DFT results

Formula, Space group, Theory, Result
behierite (tantalum borate), -, r2SCANh, unit cell volume 210.7 Å³; number of formula units Z 4
orthorhombic TiRh₂Sn, Immm, r²SCAN, volume of the conventional unit cell (8 atoms) 124.1 Å³
orthorhombic PtIrSi₂, Pmn2₁, MACE-MPA-0 (machine-learned potential), unit-cell volume (Z = 2) 118.9 Å³
monoclinic Hf₂Ta₂C₃, C2/m, r²SCAN, unit cell volume (Z = 2) 185.9 Å³
rhombohedral MgAl₄C₄, R-3m, HSE06, volume of the unit cell (hexagonal axes) 298.1 Å³; number of atoms in the cell 27; volume per atom 11.04 Å³
MgZn3SeTe3, Amm2, PBEsol, cell volume V 444.9 Å³; number of atoms in the cell 16; volume per atom 27.81 Å³
monoclinic VCr₂, C2/m, PBEsol, unit cell volume 139.8 Å³; number of formula units Z 4
Ba4GaBi, C2/c, r²SCAN, unit cell volume (24 atoms) 1118 Å³